Computed values

According to DFT (r2SCAN), B1 LiBr has a conventional cell volume (Z = 4) of 162.5 Å³ and a volume per atom of 20.31 Å³.
According to PET-OMAD-S (machine-learned potential), Ge3SnO8 (No. 47) has a conventional cell volume (12 atoms) of 121.6 Å³.
At the DFT (r2SCAN) level, LaTlInBiSe4 (No. 10) shows a conventional cell volume of 248.6 Å³ and a number of formula units Z of 1.
At the r2SCAN+rVV10 level, PbAl2O4 (Ama2) shows a conventional cell volume of 392.6 Å³ and a number of formula units Z of 4.
According to DFT (PBE), TaCoSb (F-43m) has a unit cell volume of 212.5 Å³, a number of atoms in the cell of 12 and a volume per atom of 17.71 Å³.
At the DFT (PBE) level, SnSb2S2Te2 (I-4m2) shows a cell volume of 403.0 Å³, a number of formula units Z of 2 and a volume per atom of 28.78 Å³.
At the MACE-MPA-0 (machine-learned potential) level, NbV (No. 65) shows a conventional cell volume (Z = 2) of 63.75 Å³.
According to DFT (r2SCAN), Ba3SrO3 (P4/nmm) has a unit cell volume (70 atoms) of 1936 Å³.
According to PET-OMat-S (machine-learned potential), PtCuGa4 (No. 123) has a unit-cell volume of 104.5 Å³, a number of atoms in the cell of 6 and a volume per atom of 17.42 Å³.
According to DFT (r2SCAN), CrAs (No. 129) has a unit cell volume (Z = 2) of 66.88 Å³.
At the DFT (PBEsol) level, LiScO2 (No. 92) shows a cell volume V (Z = 4) of 204.7 Å³.
At the DFT (PBEsol) level, L12 NbZn3 shows a unit cell volume (4 atoms) of 58.00 Å³.
At the DFT (PBEsol) level, TiAlN2 (No. 115) shows a volume of the conventional unit cell (4 atoms) of 45.02 Å³ and a volume per atom of 11.26 Å³.
According to EAM (force field), WCuAl4 (No. 67) (remark: doubtful: it relaxed to a cell whose proportions differ from the given one's by over 8%) has a cell volume V (Z = 4) of 430.3 Å³.
At the DFT (PBEsol) level, TiNbVBi (I4/mmm) shows a unit cell volume of 283.6 Å³ and a number of atoms in the cell of 16.
According to SOGGA11, Mn2PtNi9 (No. 164) has a unit cell volume (Z = 1) of 150.0 Å³ and a volume per atom of 12.50 Å³.
According to CHGNet 0.3.0 (machine-learned potential), TiO2 (No. 227) has a cell volume V (48 atoms) of 604.1 Å³.
According to SevenNet-l3i5 (machine-learned potential), 3C-SiC (F-43m) has a cell volume of 84.03 Å³ and a number of formula units Z of 4.
At the MACE-MPA-0 (machine-learned potential) level, In2GaAlN4 (No. 156) shows a volume of the conventional unit cell of 108.7 Å³ and a number of atoms in the cell of 8.
At the optB88-vdW level, RbSb (No. 19) shows a unit cell volume of 676.5 Å³, a number of atoms in the cell of 16 and a volume per atom of 42.28 Å³.
According to DFT (r2SCAN), Zr3In2N2 (P-3m1) has a volume of the conventional unit cell of 119.8 Å³ and a number of formula units Z of 1.
At the hybrid DFT (HSE06) level, Sr3SnSe (Pm-3m) shows a conventional cell volume of 194.6 Å³ and a number of formula units Z of 1.
According to r2SCAN+rVV10, SrHgGeS4 (Ama2) has a cell volume of 684.3 Å³ and a number of atoms in the cell of 28.
According to r2SCAN+rVV10, K2S2 (No. 64) has a conventional cell volume of 492.2 Å³, a number of formula units Z of 4 and a volume per atom of 30.76 Å³.
At the r2SCAN+rVV10 level, Cs4CoH6 (No. 229) shows a unit cell volume of 598.6 Å³, a number of formula units Z of 2 and a volume per atom of 27.21 Å³.
At the DFT (r2SCAN) level, Mo5Pd (No. 123) shows a volume of the conventional unit cell (Z = 1) of 94.00 Å³.
At the PET-OMat-S (machine-learned potential) level, LaY2Fe3Si6 (C2/m) shows a unit cell volume (Z = 2) of 408.7 Å³.
According to DFT (PBE), In3B5As8 (No. 6) has a unit-cell volume of 314.3 Å³ and a number of formula units Z of 1.
According to PET-OMat-S (machine-learned potential), Sc3CuPt (No. 10) has a volume of the unit cell (10 atoms) of 203.3 Å³ and a volume per atom of 20.33 Å³.
According to MACE-MPA-0+D3(BJ) (machine-learned potential), AlBNAs (No. 187) (remark: doubtful: it relaxed to a cell whose proportions differ from the given one's by over 8%) has a volume of the unit cell of 54.28 Å³ and a number of atoms in the cell of 4.
At the DFT (r2SCAN) level, PbBi2ThSi3O12 (P213) shows a cell volume of 1129 Å³ and a number of atoms in the cell of 76.
At the DFT (r2SCAN) level, TiNi2Al3 (P4/mmm) shows a unit-cell volume of 78.85 Å³, a number of formula units Z of 1 and a volume per atom of 13.14 Å³.